First-principles data

Formula; Symmetry; System; Functional; Result; experimental value
CoO2H; No. 58; -; PBEsol; crystallographic density Dx 5.69 g/cm^3; CoO2H (heterogenite, R-3m): density 4.931 g/cm³ (calculated from X-ray cell)
B2 CoAl; No. 221; +1% uniaxial strain along [001]; SevenNet-l3i5 (machine-learned potential); volume per atom 11.7 A^3/atom; -
alpha-B6O; -; -3% biaxial strain in the (0001) plane; revPBE; electron band mass 0.33 m0; -
BaGe4Si2; No. 63; -; r2SCAN+rVV10; magnetic moment 0.00 μB/atom; -